RhGaGe (F4̄3m) by r2SCAN meta-GGA => absorption cross section per particle volume (C_abs/V) for a small sphere immersed in water, 400 to 700 nm 19 μm²/μm³, absorption cross section per particle volume (C_abs/V) for a small sphere immersed in water, 700 to 1350 nm 4.7 μm²/μm³
MnTi₃S₆ (P3̄1c) by r2SCAN meta-GGA => EFG Vzz (Mn) -2.30 ×10²¹ V/m², (Vxx − Vyy)/Vzz at the Mn site 0.00, magnitude of e²qQ/h at the Mn site 18.4 MHz, Mn NQR frequency ν_NQR (highest line) 5.51 MHz, EFG Vzz (S) 2.35 ×10²¹ V/m², (Vxx − Vyy)/Vzz at the S site 0.31
Ta2O5 (C2/m), +2.4% uniaxial strain along [001], other dimensions held by G0W0+BSE => binding energy of the lowest zero-momentum exciton 0.772 eV, energy of the lowest optically active exciton 4.968 eV, 589 nm refractive index with excitonic contributions included 1.940 [measured: unstrained Ta2O5 (phase not stated): refractive index = 2.24 (single crystal, at 514.5 nm)]
Hf5C4N (R-3m) by r2SCAN, harmonic => highest lattice vibrational frequency from the r2SCAN meta-GGA 707 cm⁻¹, lowest cell-doubling phonon frequency (r2SCAN, negative if imaginary) 45 cm⁻¹, upper bound of the lowest-frequency phonon gap divided by its lower bound (r²SCAN calculation, 1 without a gap) 1.503